When NbVRh6 (space group P4/mmm) is calculated with DFT-r2SCAN, the spectral width of the indefinite-permittivity range is 0.00 eV and the average interband ε₂ between 800 and 2500 nm is 56. We ran DFT-r2SCAN on ZrMo3B2C2 (space group Amm2) and found that its unscreened free-carrier plasma energy ħω_p is 4.38 eV, its lowest of the three principal unscreened plasma energies is 2.41 eV, its lowest plasmon energy is 23.46 eV, its fraction of incident sunlight absorbed by an opaque specimen is 42 %, its visible light transmittance of a 10 nm film is 21 % and its spectral width of the indefinite-permittivity range is 0.00 eV. We ran DFT-r2SCAN on Ca3BeN2O (space group P4/mmm) and found that its CBM effective mass is 0.38 m_0. We ran DFT-r2SCAN on Ba2MgAlSi2 (space group Ibam) and found that its Curie point temperature is 92 K, its T_MFA is 136 K, its θCW is 136 K and its bandwidth of the spin-wave dispersion is 336 meV. We ran DFT-r2SCAN on genthelvite (Zn4Be3Si3O12S) and found that its vibrational frequency with the highest IR intensity is 916 1/cm, its intensity of the strongest IR band is 4852 km/mol, its total intensity of the IR-active modes is 15677 km/mol and its highest polar LO phonon frequency is 1034 1/cm. When SrIr3Ge2 (space group P6/mmm) is calculated with DFT-r2SCAN, the formation enthalpy is -0.56 eV per atom. When Sc5IrIn4 (space group P4/mmm) (-1% (001) biaxial strain) is calculated with MACE-MPA-0 (machine-learned potential), the cell volume per atom is 21.4 Å³/atom. We ran r2SCAN+rVV10 on SrPtBr4 (space group I-4m2) and found that its formation enthalpy is -1.27 eV per atom.